| compound | space group | system | theory | remark | result | experimental value |
|---|---|---|---|---|---|---|
| Fe2V4O13 | P21/c | - | r2SCAN+U | - | E above hull 0.0 meV per atom; mass per unit volume 3.10 g/cc | Fe2V4O13 (phase not stated): density 3.12 g/cm³ (crystalline phase) |
| BaYbSi4N7 | P6_3mc | at T = 600 K | r2SCAN | - | cubic anharmonic force as a percentage of the harmonic force at classical thermal displacements 17; four-phonon percentage of the total scattering rate of heat-carrying phonons 4; percentage of κ_lat carried by phonon coherences 8 | - |
| Be4Te3O | P-43m | - | N12-SX | - | theoretical minimum direct band gap 0.502 eV; hole effective mass (harmonic mean over directions) 0.331 m₀ | - |
| CaAl | Cmcm | - | r2SCAN | - | ωp 4.27 eV; vF,rms 6.62 ×10⁵ m/s; ρλ 18.9 ×10⁻¹⁶ Ω m²; ωp,min 2.43 eV; largest intraband plasma frequency 6.29 eV; product of bulk resistivity and mean free path (ρ0λ) along the optimal axis 9.71 ×10⁻¹⁶ Ω m² | - |
| Y2ZnAl3 | Fmmm | - | r2SCAN | - | K0 76 GPa | - |
| YRhSn2 | Cmcm | - | r2SCAN | - | K0 100 GPa | - |
| RhPt2Ga2 | P-3m1 | - | r2SCAN | - | N(EF) including spin-orbit coupling 0.19 per eV per atom | - |
| Ba2Ti7O16 | R-3 | electron carriers | r2SCAN + spin-orbit coupling | The electrons are so heavy that they may hop rather than move in bands, which the calculation assumes | thermoelectric power at 900 K and a carrier density of 1e+18 cm⁻³ -876 μV/K; thermoelectric power at 900 K and a carrier density of 1e+19 cm⁻³ -677 μV/K; thermoelectric power at 900 K and a carrier density of 1e+20 cm⁻³ -478 μV/K; thermoelectric power at 900 K and a carrier density of 1e+21 cm⁻³ -278 μV/K | - |
| Lu2SnSe | R-3m | - | PBEsol | - | ρ(300 K) 53 μΩ cm | - |
| SrYAgTe2S | Cmcm | - | r2SCAN+rVV10 | - | theoretical bandgap energy 1.2 eV | - |
| In15Bi4Sb | P4/mmm | - | r2SCAN+rVV10 | - | ε1 at 633 nm -31; imaginary permittivity ε″ at 633 nm 21 | - |
| TlCu2Te2 | I4/mmm | - | r2SCAN | - | theoretical bandgap energy 0.0 eV | - |